Mg3Ga4Al4 [Immm] was studied in r²SCAN, where its E_f equals 0.0 eV atom⁻¹.
Within r2SCAN+rVV10, Dy4Sb3 [I-43d] is found to have an E_f of -1.2 eV atom⁻¹.
Tl₂Mn₂TiSe₄ [C2/m] was studied in r²SCAN, where its E_f equals -0.9 eV atom⁻¹.
Within PET-OMat-S (machine-learned potential), LaAgAlSi₂ [I4mm] is found to have an E_f of -0.4 eV atom⁻¹.
Within PBEsol, PtAl₄Ga [P4/mmm] is found to have an E_f of -0.5 eV atom⁻¹.
Within PBEsol, CaCuAgSi₂ [I4̄m2] is found to have an E_f of -0.4 eV atom⁻¹.
Within BEEF-vdW, Ta₂V₃Mn [R3̄m] is found to have an E_f of -0.2 eV atom⁻¹.
Within PBEsol, tialite (aluminium titanate) is found to have an E_f of -3.1 eV atom⁻¹. Experiment gives it a formation enthalpy of -2607 kJ/mol (298 K).
Within r2SCAN+rVV10, TiTeF₈ [P2₁/m] is found to have an E_f of -2.9 eV atom⁻¹.
Within r2SCAN+rVV10, K₃Ho₃NpS₈ [R3̄m] is found to have an E_f of -2.1 eV atom⁻¹.
Within PET-MAD-S 1.6 (machine-learned potential), Ge₅S₃Se₂ [R3̄m] is found to have an E_f of -0.2 eV atom⁻¹.
Within r²SCAN, YNi₂Sb₂ [P4/nmm] is found to have an E_f of -0.6 eV atom⁻¹.
La₃ScTe₄ [Cmmm] was studied in r2SCAN+rVV10, where its E_f equals -1.7 eV atom⁻¹.
ZrW₂N₄ [Pnnm] was studied in r²SCAN, where its E_f equals -1.1 eV atom⁻¹.
hexagonal Laves phase HfFe₂ was studied in r²SCAN, where its E_f equals -0.2 eV atom⁻¹.
Zr₆RuIn₂ [P6̄2m] was studied in WC (remark: doubtful: it includes the strain energy of another functional's geometry), where its E_f equals -0.3 eV atom⁻¹.
MoAlGe [P3₁12] was studied in r²SCAN, where its E_f equals -0.3 eV atom⁻¹.
Y2In2Al [C2/m] was studied in r²SCAN, where its E_f equals -0.6 eV atom⁻¹.
A disordered solid solution of SnS₀.₆₂₅Se₀.₃₇₅ [Pnma] was studied in r2SCAN+rVV10, where its E_f equals -0.5 eV atom⁻¹.
Within r²SCAN, CaCrO₄ (calcium chromate) [I4₁/amd] is found to have an E_f of -2.5 eV atom⁻¹. Measurements on it find a formation enthalpy of -1379 kJ/mol (298.15 K).
In₄Ga₃Al₃O₁₂N₂ [P6̄m2] was studied in r²SCAN, where its E_f equals -2.1 eV atom⁻¹.
La₂AlFeO₆ [Fm3̄m] (1:1 superlattice) was studied in r²SCAN (remark: doubtful: it includes the strain energy of another functional's geometry), where its E_f equals -3.1 eV atom⁻¹.
CrSeS [C2/m] was studied in r2SCAN+rVV10, where its E_f equals -0.7 eV atom⁻¹.
Within r2SCAN+rVV10, Na₂CeSb₂S₆ [C2/m] is found to have an E_f of -1.1 eV atom⁻¹.